DFT results

Compound, Space group, Functional, Remark, Bulk-to-shear modulus ratio, P-wave velocity V_P [km s⁻¹], Transverse sound velocity [km s⁻¹], Mean acoustic wave velocity [km s⁻¹], Debye temperature [K], Minimal lattice thermal conductivity (k_min) [W/(m K)]
PdTeSe4, C2/m, r2SCAN+rVV10, "metallic, and in good metals electrons carry most of the heat", 1.33, 2.80, 1.72, 1.89, 193, 0.41
SnTe₂, No. 61, r2SCAN+rVV10, "metallic, and in good metals electrons carry most of the heat", 17.6, 2.45, 0.56, 0.64, 58, 0.18